A C–Mg defect pair (C_Al–Mg_Al) in corundum (Al2O3) was studied in PBE0 (remark: C_Al–Mg_Al(-4) has rearranged away from the named sites; the host may rearrange around C_Al–Mg_Al(-4); C_Al–Mg_Al(-4) may not be converged; C_Al–Mg_Al(-5) has rearranged away from the named sites; the host may rearrange around C_Al–Mg_Al(-5); some electrons of C_Al–Mg_Al(-5) may be the host's own; C_Al–Mg_Al(-5) may not be converged), where its transition level above valence band (-4/-5) equals 8.16 eV.
Within r²SCAN, Fe13Zn3 (space group Amm2) is found to have a resistivity times mean free path along worst axis of 13.1 ×10⁻¹⁶ Ω m² and a spin polarisation of current of 85 %.
Within r²SCAN+rVV10, I41/amd TiO2(112) on Fm-3m KH(110) is found to have a work of separation of 0.626 J/m², a shortest distance across of 1.80 Å and an interface dipole of 2.16 eV.
Within r²SCAN + SOC, electrons in the conduction band of Sb2O5 (space group C2/c) is found to have a Seebeck coefficient at 300 K (doping 1e+18 per cm³) of -319 μV/K, a Seebeck coefficient at 300 K (doping 1e+19 per cm³) of -141 μV/K and a Seebeck coefficient at 300 K (doping 1e+20 per cm³) of -38 μV/K.
La2GaSi3 (space group Pmm2) was studied in r²SCAN, where its density equals 5.403 g/cm³, its mean distance to the nearest neighbour equals 2.645 Å, its lattice constant a equals 4.208 Å, its lattice constant b equals 4.454 Å, its lattice constant c equals 7.082 Å and its mean distance from the La site to its 12 nearest neighbours equals 3.271 Å.
RbB3O5 (space group P212121) was studied in r²SCAN, where its energy above hull equals 0.0 meV/atom, its cohesive energy equals 6.31 eV/atom and its density equals 2.92 g/cm³.
Within r²SCAN, Y2RuAg (space group P4/mmm) is found to have a mean Bader charge (Y) of 1.54 e, a mean Bader charge (Ru) of -1.88 e and a mean Bader charge (Ag) of -1.19 e.
KZnSb (space group P63/mmc) was studied in r²SCAN, where its shear modulus equals 21 GPa and its Young's modulus equals 50 GPa.
Within r²SCAN+rVV10, C14H15N3 (space group P-1) is found to have a volume of 9.0 Å³ per atom.
Within PBEsol, SrTiF6 (space group R-3m) (remark: without LO-TO splitting) is found to have a highest zone-center phonon frequency of 619 cm⁻¹.
Within r²SCAN, Y2PtNi3Si4 (space group P-4m2) is found to have a lattice constant a of 3.969 Å and a lattice constant c of 9.633 Å.
Within PBEsol, RuRhGa2 (space group P4/mmm) is found to have a density of states within about 0.2 eV of the Fermi level of 0.366 states/eV per atom, a mean Fermi velocity of 5.926 10⁵ m/s, a shear modulus (Hill average) of 100.8 GPa, a Young's modulus (Hill average) of 262.5 GPa, an elastic constant C11 of 355.3 GPa and an elastic constant C12 of 149.6 GPa.